Simulation summary

Sn$_{2}$GeSe$_{6}$ (P$\bar{3}$1m, trigonal) | PBE+D3(BJ) | unit-cell volume 221.8 Å³ | number of atoms in the cell 9
tetragonal BaNi$_{2}$As$_{2}$ (I4/mmm, tetragonal) | DFT (PBEsol) | conventional cell volume (10 atoms) 194.7 Å³
TiSnTaS$_{6}$ (P3m1, trigonal) | PBE+D3(BJ) | volume of the unit cell (9 atoms) 177.2 Å³
Co3AgCu2 (P3m1) | EAM (force field) | unit-cell volume (6 atoms) 75.35 Å³
HfFeGa$_{5}$ (P4/mmm, tetragonal) | MS-B86bl | unit cell volume 110.1 Å³ | number of formula units Z 1 | volume per atom 15.73 Å³
GaSi$_{2}$P (I$\bar{4}$2d, tetragonal) | DFT (r2SCAN) | volume of the unit cell (Z = 4) 319.6 Å³ | volume per atom 19.97 Å³
InBS$_{3}$ (P$\bar{1}$, triclinic) | r2SCAN+rVV10 | unit cell volume 194.8 Å³ | number of atoms in the cell 10
Nb$_{3}$Mo$_{2}$N$_{6}$ (P$\bar{6}$m2, hexagonal) | DFT (PBE) | volume of the conventional unit cell (Z = 1) 114.7 Å³ | volume per atom 10.43 Å³
Y$_{4}$Zr$_{2}$Sn$_{3}$N$_{3}$ (C2/c, monoclinic) | DFT (r2SCAN) | unit cell volume 937.9 Å³ | number of atoms in the cell 48
Ti$_{3}$V$_{2}$Mo$_{3}$ (Immm, orthorhombic) | DFT (r2SCAN) | unit-cell volume 244.8 Å³ | number of atoms in the cell 16 | volume per atom 15.30 Å³
Al7P2As3Sb2 (R3m) | GFN1-xTB (tight binding) | unit cell volume (hexagonal axes, Z = 3) 942.7 Å³
ordered PbS$_{0.2}$Se$_{0.8}$ (R3m, rhombohedral) | SCAN | volume of the unit cell (hexagonal axes, 30 atoms) 1095 Å³ | volume per atom 36.49 Å³
inverse Heusler Fe$_{2}$CoGe | DFT (PBEsol) | unit cell volume 178.6 Å³ | number of atoms in the cell 16
RhCo (R$\bar{3}$m, rhombohedral) | DFT (LDA) (remark: not the ground state) | volume of the unit cell (hexagonal axes) 70.65 Å³ | number of formula units Z 3
Ba8Bi10O27 (R-3) | DFT (r2SCAN) | volume of the conventional unit cell (hexagonal axes, Z = 3) 2249 Å³
Ba$_{4}$AlSi$_{3}$ (Pmm2, orthorhombic) | revTPSS | cell volume (8 atoms) 260.6 Å³